Compound & Symmetry & Functional & Hg 5d orbital occupancy per atom & Centroid of the occupied Hg 5d PDOS (E$_{VBM}$ = 0) [eV] & U 6d orbital occupancy per atom & U 5f orbital occupancy per atom & Centroid of the occupied U 5f PDOS (E$_{VBM}$ = 0) [eV] & S 3p orbital occupancy per atom \\
\hline
Sr$_{2}$HgUS$_{5}$ & No. 36 & r²SCAN+rVV10 & 9.9 & -7.54 & 2.4 & 2.9 & -1.15 & 4.9 \\